r²SCAN run on Ca3Pd6Al2 (space group No. 229) finished: shear modulus = 40.3 GPa, Young's modulus = 105 GPa, Poisson ratio = 0.30, density = 6.28 g/cm³, hydrostatic bulk modulus = 86.6 GPa, universal anisotropy index = 0.38
r²SCAN run on Mg3Pd4In (space group No. 139) finished: shear modulus = 28.8 GPa, Young's modulus = 79.6 GPa, Poisson ratio = 0.38, density = 7.88 g/cm³, hydrostatic bulk modulus = 112 GPa, universal anisotropy index = 8.6
r2SCAN+rVV10 run on La6SnAs2Se3 (space group No. 12) finished: shear modulus = 38.6 GPa, Young's modulus = 97.2 GPa, Poisson ratio = 0.26, density = 6.20 g/cm³, hydrostatic bulk modulus = 67.5 GPa, universal anisotropy index = 1.4
r²SCAN run on Sc2Hf3Ge4 (space group P21/c) finished: shear modulus = 68 GPa, Young's modulus = 170 GPa
r²SCAN run on La2IrSi3 (space group No. 69) finished: shear modulus = 60.2 GPa, Young's modulus = 151 GPa, Poisson ratio = 0.26, density = 7.03 g/cm³, hydrostatic bulk modulus = 100 GPa, universal anisotropy index = 0.42
r²SCAN run on CoNi2 (space group No. 62) finished: shear modulus = 106 GPa, Young's modulus = 275 GPa, Poisson ratio = 0.29, density = 9.22 g/cm³, hydrostatic bulk modulus = 223 GPa, universal anisotropy index = 1.3
r²SCAN run on Ca2CoSn8 (space group No. 123) finished: shear modulus = 25.1 GPa, Young's modulus = 64.9 GPa, Poisson ratio = 0.29, density = 6.70 g/cm³, hydrostatic bulk modulus = 52.2 GPa, universal anisotropy index = 0.32
r²SCAN run on Y3Pd4As4 (space group No. 71) finished: shear modulus = 48 GPa, Young's modulus = 127 GPa
r2SCAN+rVV10 run on MgAl2S4 (space group Fd-3m) finished: shear modulus = 39 GPa, Young's modulus = 103 GPa
r2SCAN+rVV10 run on ZnInAlSe4 (space group No. 82) finished: shear modulus = 24.2 GPa, Young's modulus = 61.2 GPa, Poisson ratio = 0.27, density = 4.93 g/cm³, hydrostatic bulk modulus = 43.7 GPa, universal anisotropy index = 1.1
r²SCAN run on La14YZr (space group No. 123) finished: shear modulus = 11.1 GPa, Young's modulus = 29.0 GPa, Poisson ratio = 0.31, density = 6.19 g/cm³, hydrostatic bulk modulus = 25.2 GPa, universal anisotropy index = 1.4
r²SCAN run on Tm3GaN (space group No. 221) finished: shear modulus = 80 GPa, Young's modulus = 191 GPa
r²SCAN run on BaSn2O3 (space group Cmcm) finished: shear modulus = 19.9 GPa, Young's modulus = 52.1 GPa, Poisson ratio = 0.31, density = 5.62 g/cm³, hydrostatic bulk modulus = 44.8 GPa, universal anisotropy index = 2.0
r2SCAN+U run on SrCoAs2O7 (space group No. 14) finished: shear modulus = 33.9 GPa, Young's modulus = 85.8 GPa, Poisson ratio = 0.27, density = 4.46 g/cm³, hydrostatic bulk modulus = 60.1 GPa, universal anisotropy index = 0.39
PBEsol run on MgNi3Si2 (space group No. 194) finished: shear modulus = 72 GPa, Young's modulus = 185 GPa
r²SCAN run on Hf3Zr (space group No. 25) finished: shear modulus = 56.9 GPa, Young's modulus = 145 GPa, Poisson ratio = 0.27, density = 11.5 g/cm³, hydrostatic bulk modulus = 107 GPa, universal anisotropy index = 0.02
r2SCAN+rVV10 run on Zn5Te4S (space group No. 156) finished: shear modulus = 25 GPa, Young's modulus = 66 GPa
r²SCAN run on UFeGa5 (space group No. 123) finished: shear modulus = 65.4 GPa, Young's modulus = 159 GPa, Poisson ratio = 0.22, density = 8.65 g/cm³, hydrostatic bulk modulus = 93.9 GPa, universal anisotropy index = 0.09
r²SCAN run on Zr2Pd2Zn3 (space group No. 12) finished: shear modulus = 51.8 GPa, Young's modulus = 138 GPa, Poisson ratio = 0.33, density = 8.37 g/cm³, hydrostatic bulk modulus = 135 GPa, universal anisotropy index = 0.27
r²SCAN run on CaMg3 (space group No. 194) finished: shear modulus = 11.6 GPa, Young's modulus = 30.9 GPa, Poisson ratio = 0.34, density = 1.75 g/cm³, hydrostatic bulk modulus = 31.3 GPa, universal anisotropy index = 4.4
r²SCAN run on TbCuOSe (space group No. 129) finished: shear modulus = 41 GPa, Young's modulus = 106 GPa
r2SCAN+rVV10 run on C4H6ClN3Zn (space group P21/c) finished: shear modulus = 8.3 GPa, Young's modulus = 22.1 GPa, Poisson ratio = 0.33, density = 2.00 g/cm³, hydrostatic bulk modulus = 19.0 GPa, universal anisotropy index = 4.9
r²SCAN run on Ba6Mo5AsO24 (space group No. 2) finished: shear modulus = 25 GPa, Young's modulus = 65 GPa
r²SCAN run on Ca2PtGeSi2 (space group No. 69) finished: shear modulus = 47.7 GPa, Young's modulus = 119 GPa, Poisson ratio = 0.24, density = 5.28 g/cm³, hydrostatic bulk modulus = 69.4 GPa, universal anisotropy index = 0.88